Calculated properties

Sc2ZrO (P63/mmc) by vdW-DF3-opt1 => conventional cell volume (8 atoms) 134.6 Å³, volume per atom 16.82 Å³
Fe3Ag3Zn2 (P4/mmm) by DFT-r2SCAN => conventional cell volume 114.5 Å³, number of formula units Z 1
Mg4 Se3 Te1 (Pmn21, orthorhombic) by r2SCAN+rVV10 => conventional cell volume (16 atoms) 443.7 Å³
TaSbO5 (Amm2) by DFT-PBEsol => conventional cell volume (14 atoms) 193.5 Å³, volume per atom 13.82 Å³
Al5BN3P3 (Cm) by DFT-PBEsol => conventional cell volume 331.7 Å³, number of atoms in the cell 24
Er2TeSe2 (Immm) by r2SCAN+rVV10 => conventional cell volume 305.7 Å³, number of formula units Z 2, volume per atom 30.57 Å³
Cl2 In1 Tl1 (P21/m, monoclinic) by r2SCAN+rVV10 => conventional cell volume (8 atoms) 231.4 Å³
As1 Ge2 S2 (C2/m, monoclinic) by r2SCAN+rVV10 => conventional cell volume 473.0 Å³, number of atoms in the cell 20, volume per atom 23.65 Å³
Ga2 In1 Sb3 (I-4m2, tetragonal) by DFT-r2SCAN => conventional cell volume (12 atoms) 370.8 Å³
Mg2 O3 Zn1 (R3m, rhombohedral) by DFT-r2SCAN => conventional cell volume (hexagonal axes) 212.6 Å³, number of atoms in the cell 18, volume per atom 11.81 Å³
rock-salt AgCl (Fm-3m) by PET-OMat-S (machine-learned potential) => conventional cell volume (8 atoms) 175.9 Å³
Al1 As1 Ga1 In2 P3 (Cm, monoclinic) by GFN1-xTB (tight binding) => conventional cell volume (16 atoms) 382.2 Å³
L10 MnPd (P4/mmm, tetragonal) by DFT-r2SCAN => conventional cell volume 29.38 Å³, number of formula units Z 1, volume per atom 14.69 Å³
Al3 Pt2 Y1 (P6/mmm, hexagonal) by MACE-MPA-0 (machine-learned potential) => conventional cell volume 105.1 Å³, number of atoms in the cell 6, volume per atom 17.51 Å³
Al1 Ga6 In1 N8 (Pm, monoclinic) by GFN1-xTB (tight binding) => conventional cell volume 213.8 Å³, number of atoms in the cell 16
Nb1 Sb1 Zr1 (Fmmm, orthorhombic) by DFT-HSE06 => conventional cell volume 500.8 Å³, number of atoms in the cell 24
Fe1 Sc8 Sn2 (Immm, orthorhombic) by DFT-r2SCAN => conventional cell volume (Z = 2) 483.3 Å³
Cd1 O8 Sc4 Zn1 (F-43m, cubic) by DFT-PBEsol => conventional cell volume 693.4 Å³, number of formula units Z 4
Cd4 Pd3 (Immm, orthorhombic) by DFT-PBEsol => conventional cell volume (Z = 2) 238.7 Å³, volume per atom 17.05 Å³
Ba3 Gd2 P4 S16 (Pbcn, orthorhombic) by BEEF-vdW => conventional cell volume (Z = 4) 2651 Å³
C14H19NO3 (P21, monoclinic) by r2SCAN+rVV10 => conventional cell volume 633.4 Å³, number of formula units Z 2, volume per atom 8.560 Å³
Co1 Ni3 Si4 (Pm, monoclinic) by GFN1-xTB (tight binding) => conventional cell volume (8 atoms) 106.4 Å³
In1 Pt2 U2 (P42/mnm, tetragonal) by SevenNet-0 (machine-learned potential) => conventional cell volume (20 atoms) 427.5 Å³
2H-BaMnO3 (P63/mmc, hexagonal) by DFT-PBE => conventional cell volume (Z = 2) 141.5 Å³